First-principles data

Task: estimate the HSE result for Ba$_{2}$Ca$_{2}$Bi$_{2}$O(210) surface in I4/mmm, #139 (top layer Ba$_{2}$Ca$_{2}$Bi$_{2}$O, then Ba$_{2}$Ca$_{2}$Bi$_{2}$O, from the bulk band edges).
Answer: VBM depth below vacuum 3.41 eV

Task: estimate the r2SCAN shifted to the HSE06 gap result for SrHf$_{15}$O$_{31}$ in P1, #1.
Answer: RI (long-wavelength limit) 2.05, electronic contribution to the dielectric constant 4.19, n at 589 nm 2.08, long-wavelength refractive-index anisotropy 0.055, Δn at 589 nm 0.059 and V$_{d}$ 46

Q: What does r2SCAN+U+rVV10 give for MnNp$_{2}$I$_{8}$ in C2/m, #12?
A: The mass density is 6.13 g cm⁻³.

Task: estimate the r2SCAN+SOC result for electron transport in CdZn$_{4}$Se$_{4}$S in Imm2, #44.
Answer: Seebeck coefficient at 600 K and a carrier concentration of 1e+18 cm⁻³ -328 μV K⁻¹, Seebeck coefficient at 600 K and a carrier concentration of 1e+19 cm⁻³ -150 μV K⁻¹ and Seebeck coefficient at 600 K and a carrier concentration of 1e+20 cm⁻³ -46 μV K⁻¹